First-principles data

## trigonal Cd5Te4Se (space group P3m1)
r2SCAN+rVV10 results
net magnetic moment: 0.00 μB/formula unit

## orthorhombic Ba3BP3O12 (space group Ibca)
PBE0 results
magnetic moment: 0.00 μB/formula unit

## orthorhombic Ca3DyS4 (space group Pmmm)
DFT (r2SCAN) results
remark: 4f moments left out
magnetic moment: 0.00 μB/formula unit

## cubic C3H3LiMnO6 (space group P213)
r2SCAN+U+rVV10 results
magnetic moment: 0.00 μB/formula unit

## hexagonal Ba3Fe3Se7 (space group P63mc)
r2SCAN+rVV10 results
total spin moment per formula unit: 0.00 μB

## orthorhombic Sc5In2O2 (space group Imma)
DFT (r2SCAN) results
remark: the magnetic order is undecided
magnetic moment per formula unit: 0.57 μB

## cubic Ra2ThTiO6 (space group Fm-3m)
DFT (r2SCAN) results
magnetic moment: 0.00 μB/formula unit

## monoclinic Rh3Pt2Ni (space group C2/m)
OFR2 results
remark: another spin order may be lower
net moment per formula unit: 1.95 μB